Calculations on LiGaSi2O6 clinopyroxene (C2/c) with DFT (r2SCAN) yield a conduction-band Fröhlich electron–phonon coupling constant of 2.12, a polaronic binding energy of a conduction electron of 171 meV, a m*_pol (electron) of 0.69 m_e, a Fröhlich coupling constant α for holes of 6.56 and an effective LO phonon energy ħω_LO of 78 meV.
Calculations on tetragonal MgFe3Cr8O16 (P-4m2) with r2SCAN+U yield a hole effective density of states (Nv) at 300 K of 5.7e+20 cm⁻³, an energy separation to the next valence band of the same spin of 0.00 eV and an energy distance to the opposite-spin VBM of 0.90 eV.
With vdW-DF-cx, we obtain for orthorhombic SrCaCdAsP (Cmc2_1) a volume of 25.0 Å^3/atom.
With r2SCAN+rVV10, we obtain for monoclinic Cs2SnAsH (P2_1/m) an electron occupation of the 5p subshell per cesium atom of 5.9, a VBM-referenced center of mass of the occupied Cs 5p partial DOS of -9.76 eV, an electron occupation of the 5s subshell per tin atom of 1.6, a VBM-referenced center of mass of the occupied Sn 5s partial DOS of -6.77 eV, an electron occupation of the 5p subshell per tin atom of 2.6 and an electron occupation of the 4s subshell per arsenic atom of 1.7.